First-principles data

When GaMgBa3 [Cmcm, #63] is calculated with r2SCAN+rVV10, the unit cell volume is 830.6 Å³, the number of formula units Z is 4 and the volume per atom is 41.53 Å³.
We ran DFT (r2SCAN) on Ba5Ca [Cmmm] and found that its volume of the unit cell (12 atoms) is 744.8 Å³.
When Mg2TiGeO6 [R3] is calculated with SevenNet-0 (machine-learned potential), the unit cell volume (hexagonal axes, Z = 3) is 310.1 Å³ and the volume per atom is 10.34 Å³.
We ran DFT (r2SCAN) on FeMnMo2B3 [Cmcm, #63] and found that its cell volume V is 278.9 Å³, its number of formula units Z is 4 and its volume per atom is 9.960 Å³.
When ZrAg2SrTe4 [Cmm2, #35] is calculated with AM05, the cell volume is 494.9 Å³ and the number of atoms in the cell is 16.
When InUF6 [Fm-3m] is calculated with r2SCAN+U, the unit cell volume is 882.9 Å³ and the number of atoms in the cell is 32.
We ran DFT-PBE on zinc-blende InSb [F-43m, #216] and found that its unit cell volume is 289.9 Å³ and its number of atoms in the cell is 8.
We ran r2SCAN+rVV10 on In3SbSe3 [Pm, #6] and found that its conventional cell volume (7 atoms) is 223.4 Å³.